compound & symmetry & functional & remark & result \\
\hline
AlCu$_{3}$Ag$_{3}$ & R3m & SevenNet-l3i5 (machine-learned potential) & - & volume of the conventional unit cell (hexagonal axes) 317.3 Å³; number of formula units Z 3 \\
ThAsS & P4/nmm & r2SCAN+rVV10 & - & conventional cell volume (6 atoms) 133.9 Å³ \\
GaSb & P4/mmm & DFT (PBE) & - & unit-cell volume (2 atoms) 48.72 Å³ \\
InAgPtSc & F$\bar{4}$3m & PET-MAD-S 1.6 (machine-learned potential) & - & unit cell volume (Z = 4) 290.3 Å³ \\
V$_{2}$PdMgO$_{6}$ & P1 & r2SCAN meta-GGA & - & unit cell volume (Z = 1) 107.3 Å³ \\
RbNa2H3 & Immm & r2SCAN meta-GGA & - & cell volume (12 atoms) 220.1 Å³; volume per atom 18.34 Å³ \\
FeLiF$_{3}$ & P2$_{1}$3 & DFT (PBEsol) & - & unit cell volume (Z = 4) 214.5 Å³; volume per atom 10.72 Å³ \\
Ga$_{2}$SeTe$_{2}$ & R$\bar{3}$m & DFT-LDA & - & conventional cell volume (hexagonal axes, 15 atoms) 350.2 Å³ \\
In$_{2}$Ag$_{2}$STe$_{2}$Se & C2 & HSE06 hybrid DFT & - & unit cell volume 482.5 Å³; number of formula units Z 2 \\
zinc-blende InP & - & PET-OMAD-S (machine-learned potential) & - & unit-cell volume 203.4 Å³; number of atoms in the cell 8; volume per atom 25.42 Å³ \\
NiRbSe$_{2}$ & C2/c & DFT (PBEsol) & - & cell volume V 409.9 Å³; number of formula units Z 4 \\
YCuS2 & P212121 & r2SCAN meta-GGA & - & cell volume 320.3 Å³; number of atoms in the cell 16 \\
HgI2Br8 & C2/m & r2SCAN+rVV10 & - & unit-cell volume (22 atoms) 779.7 Å³ \\
Rh$_{4}$CsP$_{12}$ & Im$\bar{3}$ & DFT (PBE) & - & unit cell volume (34 atoms) 548.1 Å³ \\
Pd$_{2}$RuMn & Pmmm & PET-OMat-S (machine-learned potential) & not the ground state & conventional cell volume 58.60 Å³; number of atoms in the cell 4 \\
Au3Bi & P63/mmc & r2SCAN meta-GGA & - & unit cell volume (Z = 2) 167.2 Å³ \\